HSE06 run on Nb2CrMo3 (R-3m) finished: unit cell volume (hexagonal axes) = 289.1 Å³, number of formula units Z = 3
PET-OMat-S (machine-learned potential) run on ZrSSe (R3m) finished: unit cell volume (hexagonal axes, 36 atoms) = 910.3 Å³, volume per atom = 25.29 Å³
r²SCAN+rVV10 run on Hf2TiN4 (Pnma) finished: unit cell volume (28 atoms) = 342.7 Å³, volume per atom = 12.24 Å³
r²SCAN+rVV10 run on Ba2AgO2Cl (R-3m) finished: unit cell volume (hexagonal axes) = 460.1 Å³, number of formula units Z = 3
SevenNet-l3i5 (machine-learned potential) run on LaCuTe2 (P-421m) finished: unit cell volume (8 atoms) = 258.3 Å³
r²SCAN+rVV10 run on Cs2TeO2F4 (I4/mmm) finished: unit cell volume = 374.6 Å³, number of atoms in the cell = 18
r²SCAN run on Zr3Pd2N (Cmmm) finished: unit cell volume (12 atoms) = 199.1 Å³
LDA run on ScCuAs2 (P4/nmm) finished: unit cell volume (8 atoms) = 127.2 Å³
r²SCAN run on Li2Tm3Ge3 (Cmcm) finished: unit cell volume (Z = 4) = 640.6 Å³
PBEsol run on BaSrAg2Sb2Se6 (Pm) finished: unit cell volume (12 atoms) = 316.9 Å³, volume per atom = 26.40 Å³
PBE+D3(BJ) run on HfCl4 (P2/c) finished: unit cell volume (10 atoms) = 272.7 Å³
MN15 run on PbFCl-type zirconium oxide sulfide finished: unit cell volume = 80.34 Å³, number of formula units Z = 2
LDA run on SbTe4 (P4/mcc) finished: unit cell volume = 308.7 Å³, number of atoms in the cell = 10
SG4 run on Au3In (Pm-3m) finished: unit cell volume (4 atoms) = 71.38 Å³
r²SCAN run on SmSF (P4/nmm) finished: unit cell volume (Z = 2) = 105.0 Å³
vdW-DF3-opt2 run on Ca4LaO(BO3)3 (lanthanum calcium oxoborate) (Cm) finished: unit cell volume (Z = 2) = 461.9 Å³